First-principles data

PaLaN$_{2}$Se (#8) was studied in r2SCAN+rVV10, where its unit cell volume equals 194.1 Å³ and its number of formula units Z equals 2.

CaZnP (C2/m) was studied in r²SCAN, where its unit-cell volume equals 253.8 Å³, its number of formula units Z equals 4 and its volume per atom equals 21.15 Å³.